Calculated properties

CuIr2MgSc4 in R-3m, rhombohedral
functional: r2SCAN
ΔE_hull: 22 meV per atom
cohesive energy Ec: 5.17 eV per atom
DOS at EF: 0.65 per eV per atom
unrenormalised electronic heat capacity coefficient: 12.32 mJ/(mol K²)
calculated density: 7.69 g/cm3
formation energy E_f calculated with spin–orbit coupling (SOC): -0.671 eV per atom

Rh3PdSe8 in C2/m, monoclinic
functional: r2SCAN+rVV10
ΔE_hull: 48 meV per atom
cohesive energy Ec: 4.06 eV per atom
DOS at EF: 0.48 per eV per atom
unrenormalised electronic heat capacity coefficient: 13.4 mJ/(mol K²)
calculated density: 7.43 g/cm3

Zn5Bi in P6/mmm
functional: r2SCAN
ΔE_hull: 155 meV per atom
cohesive energy Ec: 1.45 eV per atom
DOS at EF: 0.32 per eV per atom
unrenormalised electronic heat capacity coefficient: 4.50 mJ/(mol K²)
calculated density: 8.35 g/cm3
formation energy E_f calculated with spin–orbit coupling (SOC): 0.166 eV per atom

ZnMnGe in I4/mmm, tetragonal
functional: r2SCAN
ΔE_hull: 30 meV per atom
cohesive energy Ec: 2.94 eV per atom
DOS at EF: 0.23 per eV per atom
unrenormalised electronic heat capacity coefficient: 1.62 mJ/(mol K²)
calculated density: 6.92 g/cm3

Ru5V4Ta in P4/mmm, tetragonal
functional: r2SCAN
ΔE_hull: 46 meV per atom
cohesive energy Ec: 6.13 eV per atom
DOS at EF: 0.91 per eV per atom
unrenormalised electronic heat capacity coefficient: 21.4 mJ/(mol K²)
calculated density: 10.65 g/cm3
formation energy E_f calculated with spin–orbit coupling (SOC): -0.321 eV per atom

Ga4PtRhSc2 in Amm2, orthorhombic
functional: r2SCAN
ΔE_hull: 18 meV per atom
cohesive energy Ec: 4.70 eV per atom
DOS at EF: 0.50 per eV per atom
unrenormalised electronic heat capacity coefficient: 9.44 mJ/(mol K²)
calculated density: 8.29 g/cm3
formation energy E_f calculated with spin–orbit coupling (SOC): -0.878 eV per atom

Y2PtGa8 in P4/mmm
functional: r2SCAN
ΔE_hull: 34 meV per atom
cohesive energy Ec: 3.91 eV per atom
DOS at EF: 0.34 per eV per atom
unrenormalised electronic heat capacity coefficient: 8.7 mJ/(mol K²)
calculated density: 7.52 g/cm3
formation energy E_f calculated with spin–orbit coupling (SOC): -0.577 eV per atom

SnRu6Y12 in Im-3, cubic
functional: r2SCAN
ΔE_hull: 69 meV per atom
cohesive energy Ec: 5.10 eV per atom
DOS at EF: 0.71 per eV per atom
unrenormalised electronic heat capacity coefficient: 31.9 mJ/(mol K²)
calculated density: 6.20 g/cm3
formation energy E_f calculated with spin–orbit coupling (SOC): -0.336 eV per atom

GaInLa3 in Fmmm, orthorhombic
functional: r2SCAN
ΔE_hull: 16 meV per atom
cohesive energy Ec: 3.97 eV per atom
DOS at EF: 0.73 per eV per atom
unrenormalised electronic heat capacity coefficient: 8.60 mJ/(mol K²)
calculated density: 6.58 g/cm3

Fe8ZrYB2 in P6/mmm, hexagonal
functional: r2SCAN
ΔE_hull: 104 meV per atom
cohesive energy Ec: 5.13 eV per atom
DOS at EF: 0.52 per eV per atom
unrenormalised electronic heat capacity coefficient: 14.6 mJ/(mol K²)
calculated density: 7.06 g/cm3

AlGa3Ti4 in Pmmm, orthorhombic
functional: r2SCAN
ΔE_hull: 4 meV per atom
cohesive energy Ec: 4.36 eV per atom
DOS at EF: 0.64 per eV per atom
unrenormalised electronic heat capacity coefficient: 12.08 mJ/(mol K²)
calculated density: 5.70 g/cm3

GaCuNiMg in F-43m, cubic
functional: r2SCAN
ΔE_hull: 84 meV per atom
cohesive energy Ec: 3.49 eV per atom
DOS at EF: 0.36 per eV per atom
unrenormalised electronic heat capacity coefficient: 3.40 mJ/(mol K²)
calculated density: 6.86 g/cm3